Computed values

| formula | symmetry | case | functional | result |
|---|---|---|---|---|
| TiVSn4 | I4/mcm | - | DFT-r2SCAN | modulus of the Ti atomic spin moment with SO coupling 1.06 μB; modulus of the V atomic spin moment with SO coupling 1.84 μB; total spin moment (SOC included) 0.71 μB per formula unit |
| tetragonal CsAgMgTe2 | No. 119 | [100] axis strained by +3%, remaining dimensions unchanged | v2-sregTM | computed E_gap 1.79 eV |
| triclinic Gd7CoI12 | No. 1 | - | r2SCAN+rVV10 | phonon free energy F_ph(50 K) 15 meV/atom; phonon free energy F_ph(100 K) 6 meV/atom; phonon free energy F_ph(200 K) -27 meV/atom; phonon free energy F_ph(298 K) -72 meV/atom; phonon free energy F_ph(600 K) -255 meV/atom; phonon free energy F_ph(1000 K) -557 meV/atom |
| rhombohedral RbAlSbH | No. 160 | - | DFT-PBEsol | ΔE_f -0.33 eV/atom |